K2Os3WO12 [No. 8] by DFT-HSE06 → calculated energy gap 0.7 eV
TlMnAlF6 [No. 149] by r²SCAN+U → calculated energy gap 4.5 eV
CsCuS6 [P-1] by vdW-DF3-opt2 → calculated energy gap 0.8 eV; vs experimental value: band gap 2.2 eV
Pd2In3 [No. 164] by DFT-HSE06 → calculated energy gap 0.0 eV
SbS [No. 164], (0001) biaxial strain, ε = -1% by PBEsol+D3 (remark: doubtful: it relaxed to a cell whose proportions differ from the given one's by over 8%) → calculated energy gap 0.0 eV
TiTa3N6 [No. 12] by DFT-r2SCAN → calculated energy gap 0.1 eV
Ti2Al2C3 [No. 12], +4.5% [001]/[010] shear strain by DFT-PBEsol → calculated energy gap 0.0 eV
SrCe2PN5 [I4/mcm] by DFT-HSE06 → calculated energy gap 1.5 eV
Al3InN4 [No. 221] by DFT-PBEsol → calculated energy gap 1.9 eV
Rb8WMo8Sb6TeO48 [No. 5] by HSEsol → calculated energy gap 1.4 eV
Sr2Pd3Al4Ge [No. 115] by DFT-r2SCAN → calculated energy gap 0.0 eV
Ca2MgPd2 [No. 71], (100) facet, film thickness 6.5 Å by DFT-r2SCAN → calculated energy gap 0.0 eV